Simulation summary

Q: What does HSE06 give for C5H6ClNO5 (P-1)?
A: The calculated band gap is 4.01 eV.

Task: estimate the HSE06 result for MgScGaTiO6 (R3).
Answer: calculated Eg (direct) 5.39 eV and calculated band-gap energy (incl. SOC) 5.27 eV

Task: estimate the r2SCAN result for CaMnCoGe2 (I-4m2).
Answer: plasma frequency 2.88 eV, RMS Fermi velocity 4.14 ×10⁵ m/s, figure of merit ρ0λ 25.4 ×10⁻¹⁶ Ω m², minimum unscreened plasma frequency 2.86 eV, largest intraband plasma frequency 2.93 eV and best-axis ρλ 25.4 ×10⁻¹⁶ Ω m²

Q: What does SOGGA give for PdIrSi (F-43m)?
A: The mean atomic volume is 14.6 Å3/atom.

Q: What does r2SCAN give for neutral H at an interstitial site in NiSc2Mg (P4/mmm) (supercell of 32 atoms)?
A: The maximum host-atom displacement is 0.165 Å.

Task: estimate the r2SCAN result for Cu5AgNi2 (Pmm2) (-2% axial strain in the [100] direction).
Answer: mean atomic volume 11.8 Å3/atom

Task: estimate the r2SCAN result for Ta3Sr2KO10 (P4/mmm).
Answer: mean K Bader volume 23.6 Å^3, mean Sr Bader volume 15.7 Å^3, mean Ta Bader volume 9.3 Å^3 and mean O Bader volume 15.1 Å^3

Q: What does r²SCAN+U give for MoCrHgF6 (P-31c)?
A: The mean Cr spin magnetic moment including the spin polarization it induces is 3 μ_B and the mean Mo spin magnetic moment including the spin polarization it induces is 3 μ_B.

Q: What does Boltzmann equation in PBEsol give for Al3AgAs2Te2 (P-4m2) (temperature: 300)?
A: The directionally averaged lattice thermal conductivity κl at 300 K from the phonon BTE with PBEsol force constants is 3.07 W/m·K, the PBEsol Boltzmann-transport lattice thermal conductivity κl along the lowest-κ direction at 300 K is 1.32 W/m·K, the ratio of highest to lowest directional lattice thermal conductivity at 300 K from the Boltzmann transport equation with PBEsol is 2.98, the average phonon linewidth-to-frequency ratio at 300 K from the Boltzmann transport equation with PBEsol is 2.00 % and the interband tunnelling share of κ_lat at 300 K (Boltzmann equation, PBEsol functional) is 3.00 %.

Task: estimate the r2SCAN result for Mg3Se2S (Cc).
Answer: mean atomic volume 25.0 Å3/atom

Q: What does r2SCAN give for a dilute P solute in Y2RhSi2 (C2/m) (remark: it replaces Si)?
A: The solution energy E_sol at solute saturation is 0.93 eV and the volume change ΔV is -3.0 Å³ per solute atom.

Task: estimate the HSE06 result for Bi2MnPb3O9 (P-3m1).
Answer: formation enthalpy -0.95 eV per atom

Q: What does r²SCAN+rVV10 give for Ta2MnSe6 (C2/m)?
A: The formation enthalpy is -0.83 eV per atom.

Q: What does r2SCAN give for Ni6Pt4YLa (Immm) (spin-polarized, FM)?
A: The net magnetization is 0.32 μ_B/atom.

Task: estimate the r2SCAN result for MoAs (P-6m2).
Answer: elastic Debye temperature θD 478.5 K

Task: estimate the r2SCAN result for Rh3TiMg2 (Cmmm).
Answer: B0 152 GPa

Q: What does r2SCAN give for TiTlF5 (Imma)?
A: The closest Ti–F contact distance is 1.84 Å and the closest Tl–F contact distance is 2.76 Å.

Q: What does r2SCAN give for Bi4O9B2 (P2_1/c)?
A: The elastic stiffness C46 is -0.4 GPa.

Task: estimate the r2SCAN result for V4GaN2S (P-6m2).
Answer: N 2p PDOS per atom integrated over occupied states 4.2, occupied N 2p band center relative to the Fermi level -5.95 eV, S 3p PDOS per atom integrated over occupied states 4.6 and occupied S 3p band center relative to the Fermi level -5.23 eV

Task: estimate the r²SCAN+U result for Co2MgF6 (R3).
Answer: elastic stiffness C11 117 GPa, elastic stiffness C12 52.8 GPa, elastic stiffness C13 48.5 GPa, elastic stiffness C33 99.5 GPa, elastic stiffness C44 34.5 GPa and elastic stiffness C14 -4.7 GPa

Task: estimate the r²SCAN+U result for SrNi(CO3)2 (R-3).
Answer: Ni 3d PDOS per atom integrated over occupied states 8.2, occupied Ni 3d band centre relative to the VBM -2.42 eV, C 2p PDOS per atom integrated over occupied states 1.4, occupied C 2p band centre relative to the VBM -6.30 eV, O 2p PDOS per atom integrated over occupied states 4.9 and occupied O 2p band centre relative to the VBM -3.41 eV

Task: estimate the r2SCAN result for the (110) surface of UPd2Ga (Pnma) (ending in PdGa over UPd).
Answer: surface formation energy 1.27 J m⁻²

Task: estimate the r²SCAN+rVV10 result for HfBa4S6 (R-3c).
Answer: energy separation between the two highest valence bands 0.00 eV

Q: What does r²SCAN+U+rVV10 give for AlCu2Cl6 (P-1)?
A: The ΔE_hull is 48 meV/atom and the D_calc is 2.80 g cm⁻³.